Within PBEsol + SOC, InPt₅As [P4/mmm, no. 123] is found to have a plasma energy ħω_p of 2.8 eV, an rms electron speed at EF of 0.63 ×10⁶ m/s, a total DOS at the Fermi level (both spins) of 0.12 per eV per atom, a λ of 0.10, a transport electron-phonon coupling constant of 0.11 and a phonon energy at which the cumulative transport electron-phonon coupling reaches half its total of 10 meV.
A7 P [R-3m] was studied in r2SCAN, where its Drude plasma frequency in the a direction equals 3.4 eV and its ħω_p,c equals 2.7 eV.